Within AM05, Mg3Ru2Ag (#123) is found to have a density of states within about 0.2 eV of the Fermi energy of 0.919 states/eV per atom, a spin polarization near the Fermi level of -7.50 % and a highest spin magnetic moment among all atomic sites of 0.627 Bohr magnetons. Ca2Mg3Ag (#166) was studied in r2SCAN (remark: doubtful), where its density of states within about 0.2 eV of the Fermi energy equals 0.618 states/eV per atom. Within r2SCAN+SOC, ZrV5W2 (#139) is found to have a density of states within about 0.2 eV of the Fermi energy of 1.496 states/eV per atom. Within r2SCAN, CoRhAl6 (#160) is found to have a density of states within about 0.2 eV of the Fermi energy of 0.435 states/eV per atom, a spin polarization near the Fermi level of -13.17 % and a highest spin magnetic moment among all atomic sites of 1.553 Bohr magnetons. LaRuOsSi2 (#119) was studied in TPSS, where its density of states within about 0.2 eV of the Fermi energy equals 0.447 states/eV per atom. Ga3Al2P3Sb2 (#160) was studied in optPBE-vdW, where its density of states within about 0.2 eV of the Fermi energy equals 0.029 states/eV per atom. Within r2SCAN+rVV10, MoReTe4 (#187) (under an applied pressure of 6 GPa) is found to have a density of states within about 0.2 eV of the Fermi energy of 0.568 states/eV per atom. Experiment gives NiSi (Pnma) a Young's modulus of 132 GPa (average for polycrystalline thin film). NiSi (#12) was studied in r2SCAN, where its density of states within about 0.2 eV of the Fermi energy equals 0.302 states/eV per atom, its G_VRH equals 94.95 GPa, its Young's modulus E in the Hill approximation equals 244.9 GPa, its polycrystalline Poisson's ratio ν (Hill average) equals 0.290, its polycrystalline longitudinal elastic wave velocity vl equals 7.263 km s⁻¹ and its aggregate shear-wave velocity VS equals 3.952 km s⁻¹. LuIrSi3 (#107) was studied in PBEsol+SOC, where its density of states within about 0.2 eV of the Fermi energy equals 0.260 states/eV per atom. Within LDA, 4H-Ag (P63/mmc) (+3% shear strain between [1-100] and [11-20]) is found to have a density of states within about 0.2 eV of the Fermi energy of 0.271 states/eV per atom and an avg. Fermi velocity vF of 13.99 10⁵ m/s. Within PBEsol, NiAlF6 (#148) is found to have a density of states within about 0.2 eV of the Fermi energy of 0.627 states/eV per atom, a spin polarization near the Fermi level of 99.79 % and a highest spin magnetic moment among all atomic sites of 0.787 Bohr magnetons. CuGe4SSe4 (R3m) was studied in LDA, where its density of states within about 0.2 eV of the Fermi energy equals 0.341 states/eV per atom.